Computed values

Q: What does PBEsol give for rock-salt GaTe [Fm-3m]?
A: The electron-phonon coupling strength λ is 0.608 and the electronic MFP λ<sub>e</sub> (T = 300 K) is 7.925 nm.